Computed values

formula & space group & functional & result \\
\hline
TiNb intermetallic & Pmmn, no. 59 & PET-OMat-S (machine-learned potential) & conventional cell volume 141.8 Å³; number of atoms in the cell 8 \\
calcium silver arsenide CaAgAs & P6$_3$mc, no. 186 & DFT (r2SCAN) & volume of the unit cell 133.4 Å³; number of atoms in the cell 6; volume per atom 22.23 Å³ \\
tungsten(VI) sulfide (WS$_3$) & P4/nmm, no. 129 & DFT-LDA & unit cell volume 216.5 Å³; number of atoms in the cell 8; volume per atom 27.06 Å³ \\
SrSeO4 & F-43m & SevenNet-0 (machine-learned potential) & unit cell volume (Z = 4) 434.5 Å³ \\
In5Bi2 & C2/m & r2SCAN+rVV10 & cell volume V 788.5 Å³; number of atoms in the cell 28; volume per atom 28.16 Å³ \\
lithium lutetium sulfide LiLuS$_2$ & I4$_1$/amd, no. 141 & DFT (r2SCAN) & unit-cell volume (Z = 4) 310.9 Å³ \\
In$_5$P$_4$As & I$\bar{4}$, no. 82 & DFT (PBEsol) & volume of the conventional unit cell 516.0 Å³; number of formula units Z 2; volume per atom 25.80 Å³ \\
Zn$_4$S$_2$SeTe & R3m, no. 160 & PET-OMat-S (machine-learned potential) & conventional cell volume (hexagonal axes) 456.7 Å³; number of formula units Z 3 \\
Mg4Ir10CoNiB4 & P4/m & DFT (PBEsol) & cell volume V 250.5 Å³; number of atoms in the cell 20 \\
chromium molybdenum carbide CrMoC$_2$ & R$\bar{3}$m, no. 166 & SevenNet-0 (machine-learned potential) & volume of the unit cell (hexagonal axes, Z = 3) 115.7 Å³ \\
ZrSi$_2$C$_3$ & I$\bar{4}$m2, no. 119 & DFT (PBEsol) & unit cell volume 146.0 Å³; number of atoms in the cell 12 \\
MgRhGa intermetallic & P$\bar{6}$2m, no. 189 & PET-MAD-S 1.6 (machine-learned potential) & unit-cell volume (9 atoms) 145.0 Å³; volume per atom 16.11 Å³ \\
ordered Al$_{0.75}$In$_{0.25}$N & Pm$\bar{3}$m, no. 221 & DFT (PBEsol) & volume of the conventional unit cell 76.89 Å³; number of atoms in the cell 8 \\
Ti$_2$S$_2$SeTe & P3m1, no. 156 & DFT-LDA & unit cell volume 121.0 Å³; number of formula units Z 1; volume per atom 20.17 Å³ \\
OsPt4 & R-3m & MACE-MPA-0 (machine-learned potential) & cell volume V (hexagonal axes) 230.1 Å³; number of formula units Z 3; volume per atom 15.34 Å³ \\
Y$_2$BrCl$_5$ & Pm, no. 6 & r2SCAN+rVV10 & unit cell volume 389.9 Å³; number of formula units Z 2; volume per atom 24.37 Å³ \\
iridium indium sulfide IrInS & Pmn2$_1$, no. 31 & MS2 & volume of the conventional unit cell 108.8 Å³; number of formula units Z 2 \\
rock-salt lead monoselenide & Fm$\bar{3}$m, no. 225 & DFT (PBE) & unit cell volume 238.9 Å³; number of formula units Z 4 \\
HfCuGa intermetallic & P6$_3$/mmc, no. 194 & DFT (r2SCAN) & conventional cell volume 95.82 Å³; number of atoms in the cell 6 \\
zinc aluminum zirconium nitride ZnAl$_3$ZrN$_5$ & R3m, no. 160 & DFT (r2SCAN) & cell volume V (hexagonal axes) 335.1 Å³; number of formula units Z 3 \\
CBr3F3Ge & C2/m & DFT-LDA & unit cell volume 669.8 Å³; number of formula units Z 4 \\
vanadium iron hydride V$_2$FeH$_2$ & I4/mmm, no. 139 & DFT (r2SCAN) & cell volume V 90.70 Å³; number of formula units Z 2 \\
Al3AsSb2 & P3m1 & MACE-MPA-0+D3(BJ) (machine-learned potential) & cell volume 159.9 Å³; number of atoms in the cell 6; volume per atom 26.64 Å³ \\
SnGeO$_3$ & C2/m, no. 12 & PET-OMat-S+D3(BJ) (machine-learned potential) & unit cell volume 270.4 Å³; number of formula units Z 4; volume per atom 13.52 Å³ \\